Computed values

compound & space group & functional & n-type pinning energy below the conduction band minimum [eV] \\
\hline
In3AlSb4 & I-42m & r²SCAN+rVV10 with HSE06 band edges & -0.43 \\